Simulation summary

In experiments on Al0.5In0.5P (alloy, F-43m), the smallest direct gap is 2.61 eV (film, 6e+17 carriers per cm³, p-type cladding layer in laser structure, photoreflectance). With r²SCANh, we obtain for InAlP2 (I-42d) a calculated smallest valence-to-conduction band separation at the same k-point of 2.45 eV, a calculated density of 3.71 g/cm^3 and an energy above the convex hull of competing phases of 1 meV atom⁻¹.

Calculations on Ag2GeTe2 (P-3m1) with DFT-PBE yield a net magnetic moment μ of 0.00 Bohr magnetons per atom.

Experiment gives CuI (marshite, F-43m) a formation enthalpy of -67.8 kJ/mol (298 K). With r²SCAN+rVV10, we obtain for tetragonal CuI a ΔHf of -0.17 eV atom⁻¹.

Calculations on RbYMgF6 (F-43m) with a fit to the RPA's screening (on r²SCAN's bands) yield a range-separation parameter of 1.42 Å⁻¹.

Calculations on Ca2GaSi3 (P3m1) with DFT-r2SCAN yield a V/N of 21.0 Å3/atom.

With PBE0@PBE, we obtain for antifluorite Li2S (Fm-3m) (-1% uniaxial strain parallel to [111]) a calculated direct band gap of 6.092 eV.

Calculations on MnCrO3 (P-1) with r²SCAN+U yield a calculated density of 5.14 g/cm^3.

With time-dependent LDA, we obtain for Os2AlSi (Pmma) a main peak position of the TDDFT energy-loss function of 24.8 eV.